formula & space group & functional & L* value & CIELAB a* & CIELAB b* & metric chroma C*_ab \\
\hline
Ag1 Au1 Ca1 Zn2 & Imm2, orthorhombic & r2SCAN & 90 & 2 & 3 & 3 \\
Sc6BiP4 & Cmcm & r2SCAN & 72 & -2 & 0.00 & 2 \\
B1 Rh3 Sb1 & P-1, triclinic & r2SCAN & 78 & 1 & 4 & 4 \\
Ca2Au6Ga & P-3m1 & r2SCAN & 88 & 0.00 & 5 & 5 \\